DFT results

According to PET-MAD-S 1.6 (machine-learned potential), Ag2TcF6 (space group P-3m1) has a volume of 12.7 Å³/atom.
At the DFT-r2SCAN level, monoclinic IrBiO4 (space group #14) shows a volume of 12.6 Å³/atom.
At the DFT-PBEsol level, rhombohedral SrPb3S4 (space group #166) (uniaxially strained by +0.5% along [1-100]) shows a volume of 26.1 Å³/atom.
According to DFT-HSE06, orthorhombic La4CoSb2 (space group #65) has a volume of 29.6 Å³/atom.
According to HSE06+D3, trigonal TePI (space group #156) has a volume of 29.3 Å³/atom.
At the DFT-r2SCAN level, Sr2AuSb (space group Fm-3m) shows a volume of 30.7 Å³/atom.
According to DFT-r2SCAN, Ti2MoB2 (space group P4/mbm) has a volume of 11.5 Å³/atom.
At the PET-OMat-S (machine-learned potential) level, orthorhombic VSnS3Se (space group #46) ((001) biaxial strain, ε = -2%) shows a volume of 22.5 Å³/atom.